Formula & Symmetry & Theory & Result \\
\hline
tetragonal yttrium tin selenide Y$_5$SnSe$_4$ & #87 & r2SCAN+rVV10 & electronic density of states N(E$_F$) with SO coupling 0.39 per eV per atom \\
tetragonal Hf-Ta-Nb compound HfTa$_2$Nb$_3$ & #123 & r2SCAN & electronic density of states N(E$_F$) with SO coupling 1.59 per eV per atom; cohesive energy including spin-orbit coupling 6.64 eV per atom \\
Hf3O & P6322 & r2SCAN & electronic density of states N(E$_F$) with SO coupling 0.54 per eV per atom; cohesive energy including spin-orbit coupling 6.68 eV per atom \\
Pd2Cu9Au & P4/mmm & r2SCAN & electronic density of states N(E$_F$) with SO coupling 0.29 per eV per atom \\